MnNi2PdPt [P21/m] by r2SCAN -> average Bader volume of Mn 10.3 Å³, average Bader volume of Ni 11.1 Å³, average Bader volume of Pd 15.4 Å³, average Bader volume of Pt 18.1 Å³
Ga5 Rh1 U1(001) [P4/mmm], 2 Ga termination above Rh and, on the other side, UGa termination above 2 Ga by r2SCAN -> surface energy averaged over both terminations 1.25 J/m2, average tensile surface stress (τ11 + τ22)/2 1.2 N/m
Am1 O2 [Fm-3m], +0.75% biaxial strain in the (001) plane by PBEsol -> max. atomic spin moment ms 4.757 μB, energy relative to the unstrained structure 1.775 meV atom⁻¹, average in-plane stress (tensile positive) 2.904 GPa
Bi3 Ir1 S6 [P2_1/m] by r2SCAN+rVV10 -> distance to the convex hull 79 meV atom⁻¹, energy of cohesion 3.77 eV/atom, D_calc 7.04 g/cm^3, E_form (SOC) -0.321 eV/atom